{"formula": "LuSc2Co", "sg": "Cmcm", "xc": "DFT (PBEsol)", "cell volume (Z = 4) [Å³]": 326.6}
{"formula": "YAgZnF6 (yttrium silver zinc fluoride)", "sg": "P-31c", "xc": "r2SCAN meta-GGA", "cell volume (Z = 2) [Å³]": 270.0, "volume per atom [Å³]": 15.00}
{"formula": "LiBeZrAu", "sg": "F-43m", "xc": "PET-MAD-S 1.6 (machine-learned potential)", "cell volume [Å³]": 246.3, "number of formula units Z": 4}
{"formula": "Ta2V2CN", "sg": "P3m1", "xc": "HSE06 hybrid DFT", "cell volume [Å³]": 72.07, "number of formula units Z": 1, "volume per atom [Å³]": 12.01}
{"formula": "HfFe4P2", "sg": "P42/mnm", "xc": "r2SCAN meta-GGA", "cell volume (Z = 2) [Å³]": 176.8}
{"formula": "C14H22CoN4O10", "sg": "P-1", "xc": "r2SCAN+rVV10", "cell volume (51 atoms) [Å³]": 443.2}
{"formula": "LuAuTe2", "sg": "C2/m", "xc": "r2SCAN+rVV10", "cell volume (Z = 2) [Å³]": 278.6, "volume per atom [Å³]": 34.83}
{"formula": "Mn-Co-Al compound Mn5Co6Al", "sg": "Cmmm", "xc": "r2SCAN meta-GGA", "cell volume [Å³]": 273.8, "number of atoms in the cell": 24}
{"formula": "LaY2Lu3N6 (lanthanum yttrium lutetium nitride)", "sg": "C2/m", "xc": "r2SCAN meta-GGA", "cell volume [Å³]": 351.7, "number of atoms in the cell": 24, "volume per atom [Å³]": 14.65}
{"formula": "Cu2GaBTe2Se2", "sg": "C2", "xc": "PET-MAD-S 1.6 (machine-learned potential)", "cell volume (Z = 2) [Å³]": 350.0}
{"formula": "Li-Zn-In compound LiZnIn", "sg": "C2/m", "xc": "DFT (PBEsol)", "cell volume (Z = 4) [Å³]": 218.1, "volume per atom [Å³]": 18.18}
{"formula": "c-Si", "xc": "DFT (PBE)", "cell volume [Å³]": 163.8, "number of atoms in the cell": 8}